DFT results

Task: estimate the r2SCAN result for hexagonal AgSm3SiS7 [P6_3].
Answer: largest thickness-shear coupling k² 3.9 %, maximum effective transverse piezoelectric coefficient e31,f 0.69 C m⁻² and maximum energy harvesting figure of merit 3.3 GPa

Q: What does HSE06 + spin-orbit coupling give for p-type carriers in laurionite-type PbOHI?
A: The maximum power factor per unit relaxation time (PF/τ) at 300 K is 8.1 ×10¹⁰ W/(m K² s), the maximum power factor per unit relaxation time (PF/τ) at 600 K is 20 ×10¹⁰ W/(m K² s) and the maximum power factor per unit relaxation time (PF/τ) at 900 K is 30 ×10¹⁰ W/(m K² s).